AuCu3-type YbIn₃ was studied in r2SCAN+D4, where its vL equals 3.36 km/s, its transverse sound velocity vt equals 1.98 km/s and its Debye temperature θD equals 226 K.
Within r2SCAN+rVV10, melt-quenched amorphous Al₀.₃₉B₀.₃₈Si₀.₂₃O₀.₆₉₃N₀.₆₁₅ (remark: a learned potential made the glass) is found to have a vL of 7.92 km/s and a transverse speed of sound of 4.48 km/s.
Within BLYP, B20 PdGa is found to have a vL of 3.63 km/s, a transverse sound velocity vt of 1.92 km/s and a Debye temperature θD of 250 K.
Within revPBE+D3, rock-salt lithium hydride is found to have a vL of 11.2 km/s, a transverse sound velocity vt of 7.78 km/s and a Debye temperature θD of 1325 K. In experiments on it, the longitudinal speed of sound is 10.15 km/s (polycrystal, 298 K, 7Li isotope, Voigt average of single-crystal constants, ultrasound), the transverse speed of sound is 6.7 km/s (polycrystal, 298 K, 7Li isotope, shock waves) and the Debye temperature is 1190 K (calorimetric, 7Li isotope, low-temperature value).
Within PBE+U, 1T-nickel ditelluride in P3̄m1 is found to have a vL of 3.15 km/s, a transverse sound velocity vt of 1.51 km/s and a Debye temperature θD of 162 K.
Within r2SCAN+rVV10, melt-quenched amorphous Al₀.₅Ca₀.₃₄B₀.₁₆O₀.₆₉₃N₀.₄₂₅ (remark: a learned potential made the glass) is found to have a vL of 6.91 km/s and a transverse speed of sound of 3.71 km/s.
melt-quenched amorphous 66.7SiO₂–19.3K₂O–14B₂O₃ (mol%) was studied in r2SCAN+rVV10 (remark: a learned potential made the glass), where its vL equals 4.23 km/s and its transverse speed of sound equals 2.40 km/s.
hcp lutetium was studied in AM05, where its vL equals 3.04 km/s, its transverse sound velocity vt equals 1.84 km/s and its Debye temperature θD equals 199 K. Experiment gives it a longitudinal speed of sound of 2.765 km/s (293 K), a transverse speed of sound of 1.574 km/s (293 K) and a Debye temperature of 166 K (hcp, calorimetric).